First-principles data

compound & symmetry & functional & remark & result \\
\hline
TiAl (titanium aluminide) & C2/m, monoclinic & EAM (force field) & doubtful: it relaxed to a cell whose proportions differ from the given one's by over 8% & unit cell volume 140.8 Å³; number of formula units Z 4; volume per atom 17.60 Å³ \\
intermetallic LaAgMgGa4 & P4/mmm, tetragonal & r2SCAN+rVV10 & - & unit cell volume (7 atoms) 146.6 Å³; volume per atom 20.94 Å³ \\
GeIrF6 & R-3, rhombohedral & r2SCAN & - & unit cell volume (hexagonal axes, 24 atoms) 307.8 Å³; volume per atom 12.82 Å³ \\
intermetallic SrAu & Cmcm, orthorhombic & r2SCAN & - & unit cell volume (Z = 4) 235.7 Å³ \\
intermetallic HfZrMoZn & F-43m, cubic & r2SCAN & - & unit cell volume 293.5 Å³; number of atoms in the cell 16 \\
ScTi3O6 (scandium titanium oxide) & P-62m, hexagonal & r2SCAN+U & - & unit cell volume 111.0 Å³; number of atoms in the cell 10 \\
In4B2P5As & P3m1, trigonal & PBEsol & - & unit cell volume 251.8 Å³; number of atoms in the cell 12 \\
Heusler InAg2Tm & - & r2SCAN & - & unit cell volume (16 atoms) 325.9 Å³ \\
ZrSi7C8 & P3m1, trigonal & GFN1-xTB (tight binding) & - & unit cell volume (Z = 1) 191.5 Å³ \\
intermetallic BaHfIrAl & F-43m, cubic & HSE06 & - & unit cell volume 322.8 Å³; number of formula units Z 4 \\
CsH3Cu2S2O10 & C2/m, monoclinic & PBEsol & - & unit cell volume 452.5 Å³; number of atoms in the cell 36 \\
Rh2PdH5 & P3m1 & r2SCAN & - & unit cell volume (8 atoms) 59.44 Å³ \\